First-principles data

Ba5In2Bi (I4/mcm) was studied in r2SCAN, where its energy above the convex hull equals 7 meV per atom, its atomisation energy per atom equals 2.85 eV per atom, its density of states at the Fermi energy equals 0.52 per eV per atom, its bare Sommerfeld coefficient equals 9.76 mJ/(mol K²), its ρ_calc equals 5.24 g/cm3 and its E_form (SOC) equals -0.686 eV per atom.
Within r2SCAN, TiW3 (Fm-3m) is found to have a phonon entropy S_ph(50 K) of 8.8 J/(mol K), a phonon entropy S_ph(100 K) of 37.2 J/(mol K), a phonon entropy S_ph(200 K) of 88.8 J/(mol K), a phonon entropy S_ph(298 K) of 124.8 J/(mol K), a phonon entropy S_ph(600 K) of 192.0 J/(mol K) and a phonon entropy S_ph(1000 K) of 242.4 J/(mol K).